NbSiAs (P4/nmm)
functional: r2SCAN+rVV10
unit cell volume (6 atoms): 96.54 Å³